Task: estimate the DFT (r2SCAN) result for orthorhombic CaMgRhIn₃ (Pmma).
Answer: absorption cross section per unit volume of a small sphere in water from 400 to 700 nm 13 μm²/μm³ and absorption cross section per unit volume of a small sphere in water from 700 to 1350 nm 4.6 μm²/μm³

Task: estimate the r²SCAN+U result for monoclinic NaTlNpCl₅ (C2/c).
Answer: volume 33.0 Å³/atom

Q: What does r²SCAN+rVV10 with HSE06 band edges give for P-3m1 CaI2(0001) on C2/m Ga4GeO8(20-1)?
A: The valence-band edge of the film above that of the substrate is 2.92 eV and the conduction-band edge of the film above that of the substrate is 2.95 eV.

Q: What does hybrid DFT (HSE06) give for SrSiF6 (R-3m)?
A: The calculated smallest direct gap is 10.07 eV and the calculated band gap with SOC is 10.07 eV.

Task: estimate the hybrid DFT (HSE06) result for tetragonal NaCd₂InTe₄ (I-4).
Answer: calculated band gap 1.59 eV

Q: What does HSE06 with spin–orbit coupling give for p-type carriers in trigonal Cd₂SeS (P3m1)?
A: The Seebeck coefficient at 900 K and a carrier concentration of 1e+18 cm⁻³ is 656 uV/K, the Seebeck coefficient at 900 K and a carrier concentration of 1e+19 cm⁻³ is 460 uV/K, the Seebeck coefficient at 900 K and a carrier concentration of 1e+20 cm⁻³ is 272 uV/K and the Seebeck coefficient at 900 K and a carrier concentration of 1e+21 cm⁻³ is 123 uV/K.

Q: What does DFT (r2SCAN) give for monoclinic Ti₅CN₄ (C2/m)?
A: The volume is 9.6 Å³/atom.

Task: estimate the r²SCANh result for GaAl2Sb3 (Cc).
Answer: static dielectric constant κ 12.1

Q: What does DFT (r2SCAN) give for the (20-21) surface of Ra3SnO (P63/mmc)?
A: The surface energy per unit area is 0.48 J/m^2.

Q: What does MACE-MPA-0 (machine-learned potential) give for C6H28N6S6Si2 (P-1) (remark: without LO-TO splitting)?
A: The top zone-centre optical mode is 3252 cm⁻¹.

Q: What does HSE12 give for tetragonal In₂Al₂PAs₃ (P-4m2)?
A: The frequency of the lowest Γ-point optical mode (negative values denote imaginary frequencies) is 62.37 cm⁻¹.

Task: estimate the DFT (r2SCAN) result for orthorhombic SrAg₅Zn₂ (Immm).
Answer: shortest Ag–Zn bond length 2.58 angstrom and shortest Sr–Zn bond length 3.26 angstrom